First-principles data

| crystal | space group | functional | wire grid polariser extinction ratio (ER) at 365 nm [dB] | wire-grid pass-axis transmission (365 nm) [%] |
|---|---|---|---|---|
| NaTl | Fd-3m | Meep, on r2SCAN | 21.5 | 72 |